Simulation summary

compound & symmetry & functional & remark & result \\
\hline
orthorhombic Y$_5$Zr & Cmmm, #65 & DFT (r2SCAN) & - & cell volume V (12 atoms) 374.2 Å³; volume per atom 31.18 Å³ \\
tetragonal Hf$_2$RhAu & P4/mmm, #123 & r2SCAN+SOC & - & cell volume V 72.85 Å³; number of formula units Z 1 \\
tetragonal CaPbAl$_4$Te$_8$ & P422, #89 & PET-MAD-S 1.6 (machine-learned potential) & - & cell volume V 451.8 Å³; number of atoms in the cell 14 \\
PaPt8 & I4/mmm & DFT (r2SCAN) & - & cell volume V 296.3 Å³; number of atoms in the cell 18; volume per atom 16.46 Å³ \\
cubic MgTe & Fm-3m, #225 & PET-OMat-S+D3(BJ) (machine-learned potential) & - & cell volume V (8 atoms) 203.3 Å³ \\
tetragonal SrCaO$_2$ & I4$_1$/amd, #141 & rigid-ion Morse (force field) & - & cell volume V 244.7 Å³; number of atoms in the cell 16 \\
rhombohedral Li$_2$ClI & R-3m, #166 & DFT-PBE & - & cell volume V (hexagonal axes, 12 atoms) 267.0 Å³ \\
tetragonal GdSH & P4/nmm, #129 & DFT (r2SCAN) & - & cell volume V 95.36 Å³; number of atoms in the cell 6; volume per atom 15.89 Å³ \\
monoclinic LiFe$_3$Cl$_8$ & C2/m, #12 & r2SCAN+U+rVV10 & - & cell volume V 511.2 Å³; number of atoms in the cell 24 \\
rock-salt NaCl & Fm-3m & PET-OMat-S (machine-learned potential) & - & cell volume V 184.7 Å³; number of formula units Z 4; volume per atom 23.09 Å³ \\
orthorhombic Y$_4$P$_3$Sb & Cmmm, #65 & DFT-PBEsol & - & cell volume V 376.2 Å³; number of formula units Z 2 \\
zircon-type ZrSiO$_4$ & - & DFT (r2SCAN) & - & cell volume V 262.6 Å³; number of atoms in the cell 24 \\
tetragonal CsLuI$_4$ & I-4, #82 & r2SCAN+rVV10 & - & cell volume V 558.0 Å³; number of atoms in the cell 12 \\
tetragonal SmAuGa$_3$ & I-4m2, #119 & DFT (r2SCAN) & - & cell volume V 199.5 Å³; number of atoms in the cell 10 \\
Cd2Zn2SeS3 & C2 & DFT (r2SCAN) & - & cell volume V (16 atoms) 368.8 Å³ \\
L12 ScAl$_3$ & Pm-3m, #221 & PBE+D3 & - & cell volume V 66.40 Å³; number of atoms in the cell 4 \\
orthorhombic RhPtNi$_2$Cu$_4$ & Fmm2, #42 & DFT-PBEsol & - & cell volume V 382.5 Å³; number of atoms in the cell 32 \\
tetragonal Ba$_3$Lu$_2$O$_5$Se & P4/mmm, #123 & hybrid DFT (HSE06) & - & cell volume V 216.1 Å³; number of formula units Z 1; volume per atom 19.65 Å³ \\
Al3GaInSb5 & Imm2, orthorhombic & hybrid DFT (HSE06) & - & cell volume V 606.7 Å³; number of atoms in the cell 20 \\
tetragonal scheelite BiVO4 & I41/a & DFT (r2SCAN) & - & cell volume V 304.8 Å³; number of formula units Z 4 \\
monoclinic C$_{10}$H$_{24}$P$_2$O$_4$ & C2/m, #12 & rVV10 & - & cell volume V (80 atoms) 742.7 Å³ \\
orthorhombic IrRh & Pmmm, #47 & PET-OMAD-S (machine-learned potential) & - & cell volume V 82.62 Å³; number of formula units Z 3 \\
RbCdIn2Br5 & I4/mcm & r2SCAN+rVV10 & - & cell volume V 1142 Å³; number of formula units Z 4; volume per atom 31.73 Å³ \\
trigonal CaSc$_2$Si$_2$O$_8$ & P-3c1, #165 & MACE-MPA-0 (machine-learned potential) & - & cell volume V (26 atoms) 388.6 Å³ \\
monoclinic HfPd$_2$Zn$_2$ & C2/c, #15 & DFT (r2SCAN) & - & cell volume V 310.4 Å³; number of formula units Z 4 \\
tetragonal In$_2$GaAlSb$_4$ & I-42m, #121 & DFT (LDA) & - & cell volume V 492.9 Å³; number of atoms in the cell 16 \\
rhombohedral TaHfCN & R3m, #160 & PET-OMAD-S (machine-learned potential) & - & cell volume V (hexagonal axes, 12 atoms) 134.8 Å³ \\
SrSc2O4 & Ama2 & DFT-PBEsol & - & cell volume V (Z = 4) 468.8 Å³ \\
monoclinic Ra$_4$SO$_3$ & C2/m, #12 & hybrid DFT (HSE06) & - & cell volume V 437.4 Å³; number of atoms in the cell 16 \\
tetragonal LaMnCoGe$_2$ & I-4m2, #119 & r2SCAN+rVV10 & doubtful & cell volume V 183.0 Å³; number of atoms in the cell 10; volume per atom 18.30 Å³ \\
cubic Fe$_3$Cd & Pm-3n, #223 & DFT (LDA) & - & cell volume V 100.9 Å³; number of atoms in the cell 8; volume per atom 12.61 Å³ \\
tetragonal ZrTiCo$_2$Cu$_2$In$_2$ & P-4m2, #115 & PET-MAD-S 1.6 (machine-learned potential) & - & cell volume V 120.1 Å³; number of formula units Z 1; volume per atom 15.01 Å³ \\